Simulation summary

Ga4Sb3As (R3m)
functional: PET-OMAD-S (machine-learned potential)
unit cell volume (hexagonal axes): 648.9 Å³
number of formula units Z: 3
volume per atom: 27.04 Å³

RuGe (#216)
functional: PET-OMat-S (machine-learned potential)
unit cell volume: 166.0 Å³
number of formula units Z: 4

K2Ba2GaBO6 (#8)
functional: SevenNet-0 (machine-learned potential)
unit cell volume (Z = 2): 427.2 Å³

Na2AcYS4 (#10)
functional: MS-PBEl
unit cell volume (8 atoms): 205.3 Å³
volume per atom: 25.66 Å³